Task: estimate the r2SCAN+rVV10 result for Mg₃MnTe₄ (space group P4̄m2).
Answer: shear modulus 12.8 GPa, Young's modulus 34.7 GPa, Poisson ratio 0.35, density 4.04 g/cm³, hydrostatic bulk modulus 39.5 GPa and universal anisotropy index 0.95

Task: estimate the r²SCAN result for TiTaNiPt (space group P4mm).
Answer: plasma frequency 4.37 eV, rms Fermi velocity 4.59 ×10⁵ m/s, resistivity times mean free path 12.7 ×10⁻¹⁶ Ω m², lowest plasma frequency 3.19 eV, highest plasma frequency 4.85 eV and resistivity times mean free path along best axis 10.5 ×10⁻¹⁶ Ω m²

Q: What does HSE give for a (001) thin film of CoNi₂ (about 10 Å thick)?
A: The computed band gap is 0.00 eV.

Task: estimate the r2SCAN+rVV10 and r2SCAN result for alphaII-VO(PO₄).
Answer: electron Frohlich coupling 4.09 and mean longitudinal polar phonon 95 meV

Q: What does r2SCAN+SOC give for the neutral Caᵢ defect in Ca₆RhPt (space group Amm2) (24-atom cell, from the pure elements) (remark: doubtful: it includes the strain energy of another functional's geometry)?
A: The defect formation energy is 2.23 eV.

Q: What does r2SCAN+rVV10 give for a Tl(0001)/PdSi(011) (MnP structure) stack?
A: The work of separation is 1.33 J/m², the work of adhesion (at most twice the metal's surface energy) is 0.94 J/m², the contact angle is 0 degrees and the spacing is 2.15 Å.

Q: What does vdW-DF-cx give for As₈SeS₅Te₆ (space group Pm) (remark: doubtful: it includes the strain energy of another functional's geometry)?
A: The energy of formation is -0.11 eV/atom.

Q: What does GGA-PBEsol give for Gd₃S₂F₄ (space group I4/mmm) (+3% uniaxial strain along [001], other dimensions held) (remark: doubtful: the average over energy may be far from the value at the Fermi level itself, and can even change the other way)?
A: The density of states within about 0.2 eV of the Fermi level is 2.716 states/eV per atom.

Task: estimate the r2SCAN+SOC result for free holes in BaCuScS₃ (space group Cmcm) (remark: The undoped crystal's own electrons and holes change the coefficient by 10 μV/K or more up to 10¹⁸ per cm³ at 900 K, and the second set's often at heavier doping and lower temperature too. Those values hang on the gap, and on giving electrons and holes the same relaxation time. r2SCAN usually makes a gap too narrow. HSE06 gives these bands a gap of 1.76 eV).
Answer: highest power factor over relaxation time (with a coefficient of at least 100 microvolt per K, 300 K) 5.6 ×10¹⁰ W/(m K² s)

Q: What does HSEsol give for La6Al2CO (space group Fm-3m)?
A: The density of states within about 0.4 eV of the Fermi level is 0.401 states/eV per atom.

Task: estimate the r2SCAN+U result for SrMn₆O₁₂ (space group C2/m).
Answer: electron mass (along b) 1.4 m_e and electron mass (at 2° from a) 13 m_e

Task: estimate the r²SCAN result for Mg₂Ni₆C (space group P4/mmm).
Answer: energy of formation -0.12 eV/atom

Task: estimate the HSE result for CaTaO₂N (space group Pmc2₁).
Answer: computed band gap 2.75 eV
As measured, CaTaO2N (perovskite, Pnma) has an optical gap of 2.4 eV (powder, 298 K, diffuse reflectance onset).

Task: estimate the r²SCAN result for Hf₂AgZn₆ (space group P6/mmm).
Answer: field gradient Vzz (Hf) -17.2 ×10²¹ V/m², field gradient's asymmetry (Hf) 0.00, quadrupole coupling size (Hf) 1401 MHz, highest NQR line (Hf) 300 MHz, field gradient Vzz (Ag) -3.28 ×10²¹ V/m² and field gradient's asymmetry (Ag) 0.00

Q: What does r²SCAN give for InGaTeO6 (space group P-31c)?
A: The electron Frohlich coupling is 1.21, the electron polaron binding is 81 meV, the electron polaron mass is 0.31 m_e and the mean longitudinal polar phonon is 66 meV.

Q: What does r2SCAN+rVV10 give for a Sn(100)/ZrO₂(001) (tetragonal zirconia structure) stack (remark: this method failed a lab check: a work of adhesion's change between two substrates)?
A: The work of separation is 0.46 J/m², the work of adhesion (at most twice the metal's surface energy) is 0.46 J/m² and the contact angle is 103 degrees.

Task: estimate the r2SCAN+rVV10 result for CaSb₂F₁₂ (space group P1̄).
Answer: computed layer band gap 6.24 eV, computed layer least direct gap 6.25 eV and computed layer band gap with spin-orbit coupling 6.24 eV

Q: What does HSE give for BaTiO3 (space group Amm2) (+4.5% shear strain between [010] and [100]) (remark: doubtful)?
A: The hole mass (harmonic mean over directions) is 1.408 m_e.

Q: What does r²SCAN give for Zr₃PdPt₂Zn₂Al (space group Amm2)?
A: The bulk modulus is 155 GPa.

Task: estimate the r²SCAN result for Ag₅Au (space group P6̄2m).
Answer: unscreened plasma energy of free electrons 8.22 eV, least unscreened plasma energy over polarisations 8.16 eV, plasmonic quality −ε1/ε2 at 633 nm 5.0, sunlight absorbed by an opaque piece 12 %, daylight through a 10 nm film 54 % and width of hyperbolic range 0.00 eV

Task: estimate the optPBE-vdW result for a (110)-oriented BaCa₂Mg surface (space group P4mm) (5.8 Å film) (remark: doubtful).
Answer: density of states within about 0.2 eV of the Fermi level 1.243 states/eV per atom

Q: What does r²SCAN give for Ca₂Pd₅Al₂Sn (space group P4/mbm)?
A: The permittivity at 633 nm (ε1) is -8.9 and the permittivity at 633 nm (ε2) is 13.

Q: What does r2SCAN+rVV10 shifted to the HSE06 gap give for Na₂BaSnS₄ (space group I4̄2m)?
A: The onset of direct absorption at 1 per μm is 3.72 eV, the computed onset above band gap is 0.07 eV, the onset of direct absorption at 10 per μm is 4.12 eV, the direct absorption at 589 nm is 0.00 per μm and the efficiency of an ideal solar cell 0.5 μm thick by direct absorption is 0.5 %.

Task: estimate the HSE06 with spin-orbit coupling result for Ag₂SnTe₂S (space group Cmc2₁).
Answer: computed band gap 0.50 eV